Simulation summary

| formula | symmetry | system | functional | remark | result |
|---|---|---|---|---|---|
| La2Pd | Pnma, #62 | - | r2SCAN meta-GGA | - | theoretical energy band gap 0.0 eV |
| BaDy2O4 | Pnma, #62 | - | PBE0 | - | V/N 16 Å^3/atom |
| Cd4ZnS5 | I-4, #82 | point defect N_S (next to 4 Cd), 6.67% N-doped | r2SCAN meta-GGA | - | lattice parameter along the a axis 9.046 Å; unit-cell parameter c 5.738 Å; average of the 4 shortest interatomic distances from the doping site 2.185 Å; change in cell volume per atom -2.900 % |
| MnAgZn3 | Cmcm | - | r2SCAN meta-GGA | - | B0 100 GPa |
| Au2ZnIn | P21/m, #11 | - | r2SCAN meta-GGA | - | V/N 19 Å^3/atom |
| Zn4MnSe4Te | I-4, #82 | - | TM | doubtful: it includes the strain energy of another functional's geometry | formation enthalpy -0.5 eV/atom |
| CaEu2TaO6 | P21/c, #14 | - | r2SCAN meta-GGA | - | occupation n_5d per Eu atom 1.0; mean energy of the filled europium 5d states measured from the Fermi level -4.42 eV; occupation n_4f per Eu atom 6.4; mean energy of the filled europium 4f states measured from the Fermi level -0.70 eV; occupation n_5d per Ta atom 2.3; mean energy of the filled tantalum 5d states measured from the Fermi level -5.48 eV |
| NbAu3Zn2 | P4/mmm, #123 | - | r2SCAN meta-GGA | - | reflectivity for light of wavelength 450 nm 53 %; reflectivity for light of wavelength 550 nm 54 %; reflectivity for light of wavelength 633 nm 56 %; reflectivity for light of wavelength 650 nm 56 % |
| hexagonal Co(0001)/rhombohedral MnTiO3(0001) | - | - | r2SCAN+rVV10 | this method failed a lab check: work of separation | work of separation (WoS) 1.11 J m⁻² |
| Sc5Se4S | I4/m, #87 | - | r2SCAN meta-GGA | - | minimum scandium–sulfur bond distance d_min 2.49 Å; minimum scandium–selenium bond distance d_min 2.71 Å |
| CaIrRuGe2 | I-4m2, #119 | - | r2SCAN meta-GGA | - | V/N 18 Å^3/atom |
| lithiophilite (LiMnPO4) | - | - | r2SCAN+U | - | elastic constant C11 140 GPa; elastic constant C12 69.9 GPa; elastic constant C13 52.4 GPa; elastic constant C22 172 GPa; elastic constant C23 48.3 GPa; elastic constant C33 172 GPa |
| Nb2MoO8 | P1, #1 | point defect N_O, 1a (0.24, 0.58, 0.63) | r2SCAN with HSE06 band edges | further charges may be stable | emission bandwidth at 300 K for electron capture by a center of charge 0 0.70 eV |
| ZrPdPtZn | I-4m2, #119 | - | r2SCAN meta-GGA | - | Zr 4d PDOS at EF (states/eV/Zr atom) 0.37; Pd 4d PDOS at EF (states/eV/Pd atom) 0.24; Pt 5d PDOS at EF (states/eV/Pt atom) 0.14; Zn 3d PDOS at EF (states/eV/Zn atom) 0.005 |
| NbTiN | P31m | - | GGA-PBEsol | - | lowest zone-centre optic mode frequency (negative when imaginary) 168.8 cm-1 |
| Mn3Fe4 | C2/m, #12 | - | r2SCAN meta-GGA | doubtful | V/N 13 Å^3/atom |